r²SCANh gives EuAg7Cd4InSn3Te12S4 [P1] a unit-cell volume (32 atoms) of 1018 Å³.